Compound; Symmetry; Functional; E_form [eV/atom]
TlH₃; Pm3̄m; PET-OMat-S (machine-learned potential); 0.54